First-principles data

| Compound | Space group | Functional | Result |
|---|---|---|---|
| RuO2 | P42/mnm | PET-OMAD-S (machine-learned potential) | volume of the conventional unit cell (6 atoms) 61.74 Å³ |
| KLi2PS4 | I-42m, no. 121 | MACE-MPA-0 (machine-learned potential) | unit cell volume (16 atoms) 350.0 Å³ |
| Ti4Ge3C | Pm, no. 6 | PBEsol | unit-cell volume (8 atoms) 132.4 Å³ |
| Ti3C2V | P6_3/mmc, no. 194 | r2SCAN | unit-cell volume 148.0 Å³; number of atoms in the cell 12 |